Calculated properties

## knebelite (MnFeSiO4)
r2SCAN+U results
cell volume V (28 atoms): 318.4 Å³

## U5CN3 (R3m)
r2SCAN results
cell volume V (hexagonal axes): 421.5 Å³
number of atoms in the cell: 27

## Pt6Mn5Cu (C2/m)
PBEsol results
remark: not the ground state
cell volume V: 341.5 Å³
number of formula units Z: 2
volume per atom: 14.23 Å³

## half-Heusler HfPtGe
optB88-vdW results
cell volume V: 236.3 Å³
number of formula units Z: 4
volume per atom: 19.70 Å³

## CsCuF6 (R-3m)
r2SCAN results
cell volume V (hexagonal axes): 411.8 Å³
number of atoms in the cell: 24

## Hf2RuAu3 (P4mm)
r2SCAN results
cell volume V: 106.6 Å³
number of atoms in the cell: 6
volume per atom: 17.76 Å³

## Pb3SnO4 (Imma)
LDA results
cell volume V: 603.6 Å³
number of formula units Z: 4

## CsGeB3O7 (Pna21)
revPBE+D3 results
cell volume V (Z = 4): 678.7 Å³

## ordered Mo0.5W0.5O3 (P4mm)
r2SCAN results
cell volume V (8 atoms): 112.6 Å³

## ordered Rb0.75K0.25BrF (Amm2)
PBEsol results
cell volume V: 614.5 Å³
number of atoms in the cell: 24

## YRuSi (P4/nmm)
r2SCAN results
cell volume V (Z = 2): 115.0 Å³

## Rb2PbPu3O12 (P-1)
r2SCAN+U results
cell volume V: 304.9 Å³
number of formula units Z: 1

## SrLuAgS3 (C2/m)
r2SCAN results
cell volume V: 543.6 Å³
number of formula units Z: 4
volume per atom: 22.65 Å³

## chalcopyrite copper aluminum disulfide
r2SCAN results
cell volume V: 293.2 Å³
number of formula units Z: 4

## Sn4GeSe5 (I4)
LDA results
cell volume V: 497.4 Å³
number of formula units Z: 2
volume per atom: 24.87 Å³

## ordered Hf0.25Zr0.25Ti0.5N (Pmm2)
MACE-MPA-0 (machine-learned potential) results
cell volume V (8 atoms): 85.79 Å³
volume per atom: 10.72 Å³